Calculations on Pd6Au5In (space group P2/m) with MACE-MPA-0 (machine-learned potential) yield a cell volume V (Z = 1) of 202.7 Å³. Calculations on ZrTaNb4N6 (space group P3m1) with PET-OMAD-S (machine-learned potential) yield a cell volume V of 128.4 Å³ and a number of atoms in the cell of 12. With PET-OMAD-S (machine-learned potential), we obtain for rhombohedral Al4 Cu1 Ir2 (space group R$\bar{3}$m) a cell volume V (hexagonal axes, 21 atoms) of 305.6 Å³ and a volume per atom of 14.55 Å³. Calculations on tetragonal Ag2 Cd1 Ge1 Te4 (space group I$\bar{4}$2m) with r²SCAN+rVV10 yield a cell volume V (Z = 2) of 506.2 Å³. With r2SCAN meta-GGA, we obtain for Na2Al2Si3O10 (space group P-1) a cell volume V (Z = 4) of 701.8 Å³ and a volume per atom of 10.32 Å³. With PET-MAD-S 1.6 (machine-learned potential), we obtain for monoclinic HfO2 (space group P21/c) a cell volume V (12 atoms) of 138.8 Å³. Calculations on rhombohedral Ge1 O4 Th3 (space group R$\bar{3}$m) with r2SCAN meta-GGA yield a cell volume V (hexagonal axes, 24 atoms) of 430.1 Å³ and a volume per atom of 17.92 Å³. Calculations on monoclinic Al2 Ga1 In5 Te8 (space group C2) with r2SCAN meta-GGA yield a cell volume V of 1031 Å³ and a number of formula units Z of 2. With DFT (PBEsol), we obtain for rhombohedral Al1 N2 Sc1 (space group R$\bar{3}$m) a cell volume V (hexagonal axes) of 116.9 Å³ and a number of formula units Z of 3. Calculations on orthorhombic La1 N1 O2 Ti1 (space group Pmma) with LAK yield a cell volume V (10 atoms) of 126.7 Å³. Calculations on cubic Ba1 Cu3 Se3 (space group Pm$\bar{3}$n) with r²SCAN+rVV10 yield a cell volume V (14 atoms) of 306.5 Å³ and a volume per atom of 21.89 Å³. Calculations on monoclinic C4 Ti2 W1 Zr1 (space group C2/m) with BEEF-vdW yield a cell volume V of 174.4 Å³ and a number of atoms in the cell of 16.